r²SCAN with hybrid band edges gives Ta0.9Be0.1O1.43N0.61/4H-SiC (remark: a learned potential made the glass) a VBO (semiconductor relative to the insulator) of 1.00 eV.

HSE06 gives B6O in R-3m a computed direct gap E_g^dir of 2.81 eV.

r²SCAN+U predicts that ZnMn11O16 in #21 has an electric field gradient V_zz at Zn of -1.45 ×10²¹ V/m², an asymmetry parameter of the electric field gradient at Zn of 0.11, a magnitude of C_Q(Zn) of 4.29 MHz and a highest ν_NQR(Zn) of 1.28 MHz.

r²SCAN+U gives AgMnF6 in #2 (T/K = 300) a frequency ω at which the normalized cumulative κ_L of 100 nm grains reaches 50% of 55 cm^-1 and a frequency ω at which the normalized cumulative κ_L of 100 nm grains reaches 90% of 336 cm^-1.

r²SCAN+U predicts that Mg6ZnCrO8 in #123 has a magnetization M of 0.25 μB/atom.

r²SCAN+rVV10 predicts that SbTeSe4 in #10 has a bulk modulus K of 34 GPa.

r²SCAN+rVV10 gives Mg3(TeO3)2Cl2 in #12 a bandgap pressure coefficient α_P of -190 meV/GPa, a computed volume deformation potential of the band gap a_V of 4.70 eV, a computed dE_g^dir/d ln V of 5.09 eV and a K of 24.7 GPa.

r2SCAN gives CaHf(AsO4)2 in #119 a max. phonon frequency of 965 cm^-1, a frequency of the uppermost LO branch as q → 0 of 960 cm^-1, a mean vibrational frequency of 405 cm^-1, a T_D derived from the average phonon frequency of 776 K, a maximum phonon gap of 209 cm^-1 and a zero-point energy of 75.3 meV atom⁻¹.

r2SCAN predicts that LiAg2Ge in #225 has an unscreened Drude plasma energy of 6.73 eV, an energy of the lowest plasmon mode of 2.05 eV, an energy width of the transparent range above the plasmon of 0.00 eV, a negative of the ratio of the real to the imaginary part of the permittivity at 633 nm of 0.92, a fraction of incident sunlight absorbed by an opaque specimen of 33 % and a visible light transmittance of a 10 nm film of 53 %.

r²SCAN+D3(BJ)-ATM gives Ca2CdS3 in #71 a softest optical mode frequency at q = 0 (negative if unstable) of -108.3 cm^-1.

r²SCAN+rVV10 with HSE06 band edges predicts that R32 Ni3S2(10-11) on P-42m AgIn5Se8(001) (remark: this method failed a lab check: a barrier's change between two metals on one substrate) has an n-type SBH of -0.141 eV and a p-type SBH of 1.32 eV.

r2SCAN predicts that Ca3Al2P4 in #15 has a Fröhlich coupling constant α for electrons of 1.35, an electron polaron binding energy of 50 meV, an electron-polaron mass m_pol of 1.2 m0, a hole Fröhlich coupling constant of 0.897, a hole polaron binding energy of 33 meV and a m* (hole polaron) of 0.48 m0.